Calculated properties

* KCuSi2 (Ama2): r2SCAN density 2.58 g/cm³, energy above competing phases 69 meV/atom, cohesive energy 3.55 eV/atom
* ScAgSn (Pnma), nonmagnetic calculation: r2SCAN density 7.02 g/cm³, cohesive energy 3.87 eV/atom, states at Fermi level 0.145 per eV per atom
* CsK4Br5 (I4/mmm): r2SCAN+rVV10 density 3.01 g/cm³, energy above competing phases 34 meV/atom, cohesive energy 3.15 eV/atom
* ScZrNi2Pb2 (P-4m2): r2SCAN density 9.26 g/cm³, cohesive energy 4.58 eV/atom, states at Fermi level 0.68 per eV per atom
* La4Sb3 (I-43d): r2SCAN density 6.65 g/cm³, energy above competing phases 8 meV/atom, cohesive energy 4.67 eV/atom, states at Fermi level 1.18 per eV per atom
* TlGa2F9 (P321): r2SCAN+rVV10 density 5.82 g/cm³, energy above competing phases 33 meV/atom, cohesive energy 3.98 eV/atom
* HfNi3Ga2 (P-3m1): PBE density 10.03 g/cm³, energy above competing phases 55 meV/atom, cohesive energy 4.77 eV/atom, states at Fermi level 0.37 per eV per atom
* Mg2AlSi2N5 (Cc), nonmagnetic calculation: r2SCAN density 3.17 g/cm³, cohesive energy 5.40 eV/atom
* Ti3NiB4 (Pmmm): r2SCAN density 5.24 g/cm³, energy above competing phases 17 meV/atom, cohesive energy 6.35 eV/atom, states at Fermi level 0.45 per eV per atom
* Mg2AlTaO6 (R3): r2SCAN+rVV10 density 5.78 g/cm³, cohesive energy 6.45 eV/atom
* BaHfSe3 (Pnma): r2SCAN+D3 density 6.79 g/cm³, energy above competing phases -31 meV/atom
* Ca5Sn3 (I4/mcm): r2SCAN density 3.61 g/cm³, energy above competing phases 6 meV/atom, cohesive energy 3.28 eV/atom, states at Fermi level 0.25 per eV per atom
* NaNi2As2 (I4/mmm): r2SCAN density 6.00 g/cm³, energy above competing phases -4 meV/atom, cohesive energy 3.62 eV/atom, states at Fermi level 0.55 per eV per atom
* Rh2Th3B2N3 (I4/mmm): r2SCAN density 11.10 g/cm³, energy above competing phases 26 meV/atom, cohesive energy 6.88 eV/atom, states at Fermi level 0.39 per eV per atom
* RbMnFeF6 (P4/nmm): r2SCAN+U density 3.80 g/cm³, energy above competing phases 4 meV/atom
* CsCr5S8 (C2/m): r2SCAN density 3.99 g/cm³, energy above competing phases -26 meV/atom, cohesive energy 4.14 eV/atom
* VOsBe (Pnma): r2SCAN density 11.71 g/cm³, energy above competing phases 199 meV/atom, cohesive energy 5.76 eV/atom, states at Fermi level 0.65 per eV per atom
* Rh3Sb2Te6 (R-3): r2SCAN density 7.95 g/cm³, energy above competing phases 68 meV/atom, cohesive energy 3.56 eV/atom, states at Fermi level 0.74 per eV per atom
* CaCo3Cu2As3 (Cmcm): r2SCAN+rVV10 density 7.05 g/cm³, energy above competing phases 129 meV/atom, cohesive energy 4.14 eV/atom, states at Fermi level 0.32 per eV per atom
* Ir5Ga3B2 (P4/mbm): r2SCAN density 15.44 g/cm³, energy above competing phases 129 meV/atom, cohesive energy 5.91 eV/atom, states at Fermi level 0.23 per eV per atom
* NbV2Al (Fm-3m): r2SCAN density 5.94 g/cm³, cohesive energy 5.18 eV/atom
* NaAu4Hg (F-43m): r2SCAN density 13.97 g/cm³, cohesive energy 2.76 eV/atom, states at Fermi level 0.203 per eV per atom
* PbGeF6 (R-3m): PBE density 6.01 g/cm³, cohesive energy 4.13 eV/atom
* Y2TlGe2 (P4/mbm): r2SCAN density 7.45 g/cm³, energy above competing phases 56 meV/atom, cohesive energy 4.34 eV/atom, states at Fermi level 0.37 per eV per atom